{"formula": "K4Mg3BeTe4Cl4", "sg": "P1, triclinic", "xc": "r²SCAN", "volume of the conventional unit cell (16 atoms) [Å³]": 492.6}
{"formula": "ZrPdZn4", "sg": "P6/mmm, hexagonal", "xc": "r²SCAN", "volume of the conventional unit cell [Å³]": 92.46, "number of atoms in the cell": 6}
{"formula": "ZnTiO3", "sg": "Ima2, orthorhombic", "xc": "r²SCAN", "volume of the conventional unit cell (80 atoms) [Å³]": 884.0, "volume per atom [Å³]": 11.05}
{"formula": "Ta6FeBi2", "sg": "P-62m, hexagonal", "xc": "MACE-MPA-0 (machine-learned potential)", "volume of the conventional unit cell [Å³]": 167.3, "number of formula units Z": 1, "volume per atom [Å³]": 18.59}
{"formula": "BaZrAu4Al4", "sg": "P4mm", "xc": "PET-OMat-S (machine-learned potential)", "volume of the conventional unit cell (10 atoms) [Å³]": 207.9}
{"formula": "Hf2NiCu3Al2", "sg": "P3m1", "xc": "GGA-PBEsol", "volume of the conventional unit cell (Z = 1) [Å³]": 117.3, "volume per atom [Å³]": 14.66}
{"formula": "ordered W0.75Mo0.25STe", "sg": "Pm, monoclinic", "xc": "r²SCAN+D3(BJ)", "volume of the conventional unit cell (12 atoms) [Å³]": 269.4, "volume per atom [Å³]": 22.45}
{"formula": "Ti8LiPtCu2", "sg": "C2/m, monoclinic", "xc": "r²SCAN+SOC", "volume of the conventional unit cell [Å³]": 373.2, "number of formula units Z": 2}
{"formula": "Ti4CdC3", "sg": "P6_3/mmc, hexagonal", "xc": "GGA-PBEsol", "volume of the conventional unit cell (16 atoms) [Å³]": 196.1, "volume per atom [Å³]": 12.26}
{"formula": "Sc2AgSn", "sg": "F-43m, cubic", "xc": "LDA", "volume of the conventional unit cell [Å³]": 316.7, "number of atoms in the cell": 16}
{"formula": "ordered Ta0.5Nb0.5B", "sg": "P4/mmm, tetragonal", "xc": "r²SCAN", "volume of the conventional unit cell [Å³]": 48.53, "number of atoms in the cell": 4}
{"formula": "GeSi2N4", "sg": "Pm, monoclinic", "xc": "GFN1-xTB (tight binding)", "volume of the conventional unit cell (Z = 2) [Å³]": 165.1}
{"formula": "K6(B3O6)(N3)3", "sg": "R32", "xc": "r²SCAN", "volume of the conventional unit cell (hexagonal axes) [Å³]": 1262, "number of formula units Z": 3}
{"formula": "Cu2HfGe", "sg": "Cmcm, orthorhombic", "xc": "r²SCAN", "volume of the conventional unit cell (Z = 4) [Å³]": 237.0}
{"formula": "Li4TcO5", "sg": "I4/m, tetragonal", "xc": "HSE", "volume of the conventional unit cell (Z = 2) [Å³]": 171.4, "volume per atom [Å³]": 8.570}
{"formula": "WMo2VC4", "sg": "Pmm2, orthorhombic", "xc": "GGA-PBEsol", "volume of the conventional unit cell [Å³]": 79.38, "number of atoms in the cell": 8}
{"formula": "Si4Ge3C", "sg": "P-43m, cubic", "xc": "PET-OMat-S (machine-learned potential)", "volume of the conventional unit cell [Å³]": 147.5, "number of formula units Z": 1, "volume per atom [Å³]": 18.44}
{"formula": "Zr4Te5S", "sg": "C2/m", "xc": "r²SCAN", "volume of the conventional unit cell [Å³]": 536.3, "number of formula units Z": 2, "volume per atom [Å³]": 26.82}
{"formula": "Ta", "sg": "Im-3m, cubic", "xc": "r²SCAN+SOC", "volume of the conventional unit cell [Å³]": 36.09, "number of atoms in the cell": 2}
{"formula": "Mg3NiO4", "sg": "Pm-3m, cubic", "xc": "r²SCAN", "volume of the conventional unit cell (8 atoms) [Å³]": 73.44, "volume per atom [Å³]": 9.180}
{"formula": "RbKNaTiOF5", "sg": "Imm2", "xc": "AM05", "volume of the conventional unit cell (Z = 2) [Å³]": 308.1}
{"formula": "ordered In0.5Ga0.5Sb", "sg": "Cm, monoclinic", "xc": "GGA-PBEsol", "volume of the conventional unit cell [Å³]": 252.6, "number of atoms in the cell": 8}
{"formula": "Mo2Ag2CuAl3", "sg": "P4mm", "xc": "PET-OMat-S (machine-learned potential)", "volume of the conventional unit cell (Z = 1) [Å³]": 124.0}
{"formula": "SiSn", "sg": "I-4m2, tetragonal", "xc": "GGA-PBE", "volume of the conventional unit cell [Å³]": 89.44, "number of formula units Z": 2, "volume per atom [Å³]": 22.36}